According to r2SCAN, tetragonal Mg2P2Pd5 in P4/mmm has a unit cell volume (Z = 1) of 137.8 Å³ and a volume per atom of 15.31 Å³.
At the PBEsol+SOC level, TlAs in Pm-3m shows a unit cell volume of 46.13 Å³, a number of formula units Z of 1 and a volume per atom of 23.07 Å³.